With r²SCAN, we obtain for nickel tin antimonide (NiSnSb) in No. 31 a DOS at the Fermi level of 0.29 per eV per atom.

With r²SCAN, we obtain for Li2Ag2Cl5 in Ima2 a DOS at the Fermi level of 0.49 per eV per atom.

With r²SCAN, we obtain for the Hf-Au-Al compound Hf₂AuAl₂ in No. 127 a DOS at the Fermi level of 0.24 per eV per atom.

With r²SCAN, we obtain for scandium iridium hydride (ScIrH₃) in No. 63 a DOS at the Fermi level of 0.10 per eV per atom.

With r²SCAN, we obtain for the Mg-Cu-Al compound MgCu₆Al₈ in No. 148 a DOS at the Fermi level of 0.25 per eV per atom.

With r²SCAN, we obtain for barium fluoride (Ba₂F₅) in No. 72 a DOS at the Fermi level of 0.13 per eV per atom.

With r2SCAN+rVV10, we obtain for Sc2S3-type diytterbium triselenide a DOS at the Fermi level of 0.72 per eV per atom.

Calculations on Ti4WC4N in R-3m with r²SCAN yield a DOS at the Fermi level of 0.33 per eV per atom.

Calculations on the Ti-Ni-Ag compound TiNiAg in No. 107 with r²SCAN yield a DOS at the Fermi level of 0.39 per eV per atom.

Calculations on the Ba-Rh-Pd-Pt compound Ba₈RhPdPt₂ in No. 65 with r²SCAN yield a DOS at the Fermi level of 0.43 per eV per atom.

With r²SCAN, we obtain for the Y-Mn-Al compound YMnAl₃ in No. 62 a DOS at the Fermi level of 0.44 per eV per atom.

With r²SCAN, we obtain for the Ag-In compound Ag₄In in No. 87 a DOS at the Fermi level of 0.27 per eV per atom.

With r²SCAN, we obtain for NiMn2S4 in Fd-3m a DOS at the Fermi level of 0.36 per eV per atom.

With r²SCAN, we obtain for the V-Rh compound V₂Rh₃ in No. 71 a DOS at the Fermi level of 0.94 per eV per atom.

Calculations on Bi2 Sb1 Se1 Y4 in No. 10 with r2SCAN+rVV10 yield a DOS at the Fermi level of 0.26 per eV per atom.

Calculations on Ag7In2Ga2 in C2/m with r²SCAN yield a DOS at the Fermi level of 0.26 per eV per atom.

With r²SCAN, we obtain for gallium tin germanide (GaSnGe₂) in No. 122 a DOS at the Fermi level of 0.48 per eV per atom.

With r2SCAN+rVV10, we obtain for rubidium thallium uranium sulfide (Rb₃Tl₂US₆) in No. 12 a DOS at the Fermi level of 0.24 per eV per atom.

With r²SCAN, we obtain for Sm2Fe17H3 in R-3m a DOS at the Fermi level of 0.49 per eV per atom.

Calculations on chromium cobalt arsenide (CrCoAs₂) in No. 31 with r²SCAN yield a DOS at the Fermi level of 0.39 per eV per atom.

With r²SCAN, we obtain for the Ag-Ga-Al compound Ag₂GaAl₂ in No. 166 a DOS at the Fermi level of 0.25 per eV per atom.

With r²SCAN, we obtain for Zr3Ta2C5 in R-3m a DOS at the Fermi level of 0.24 per eV per atom.

With r2SCAN+rVV10, we obtain for C2 Cu1 Nb4 S4 in No. 156 a DOS at the Fermi level of 0.28 per eV per atom.

With r²SCAN, we obtain for the Sc-Hf compound ScHf₂ in No. 15 a DOS at the Fermi level of 0.79 per eV per atom.